Calculated properties

SrLaAl2Si2 (space group P-3m1, No. 164) was studied in PET-OMAD-S (machine-learned potential), where its unit cell volume equals 139.2 Å³, its number of atoms in the cell equals 6 and its volume per atom equals 23.20 Å³.
3C-silicon carbide (space group F-43m, No. 216) was studied in r²SCAN+D4, where its conventional cell volume equals 82.12 Å³ and its number of formula units Z equals 4.